Simulation summary

GaInN2 in R-3m, no. 166, -1% (0001) biaxial strain
functional: PBEsol on HSE06 bands with spin–orbit coupling
remark: doubtful
μh,⊥ (⊥ to strained plane, T = 300 K): 74.39 cm²/(V s)